DFT results

OsO4 (C2/c) | r²SCAN+rVV10 | energy above the convex hull 0.0 meV atom⁻¹ | E_coh 5.02 eV/atom | ρ 5.71 g/cm³ | spin-orbit-corrected formation energy per atom -1.019 eV/atom; vs experimental value: density = 5.1 g/cm³ (monoclinic, calculated from X-ray cell, X-ray diffraction), formation enthalpy = -93.4 kcal/mol (yellow, c II, 298 K)